Simulation summary

According to anisotropic Eliashberg theory in r²SCAN, Pt3Ga7 in Im-3m has a r2SCAN superconducting critical temperature from the anisotropic Eliashberg equations of 0.0 K.
At the anisotropic Eliashberg theory in r²SCAN level, Ti3C2N in Immm shows a r2SCAN superconducting critical temperature from the anisotropic Eliashberg equations of 0.6 K.